When AlO6Sc3 [R-3] is calculated with HSE06 hybrid DFT, the unit-cell volume (hexagonal axes) is 657.0 Å³ and the number of atoms in the cell is 60.
When I2Li2O8 [P1] is calculated with r2SCAN meta-GGA, the unit-cell volume (12 atoms) is 183.6 Å³.
When bcc vanadium is calculated with DFT (PBEsol), the unit-cell volume is 25.90 Å³, the number of atoms in the cell is 2 and the volume per atom is 12.95 Å³.
When GaBrI2 [Cm] is calculated with HSE06+D3, the unit-cell volume (Z = 2) is 325.8 Å³.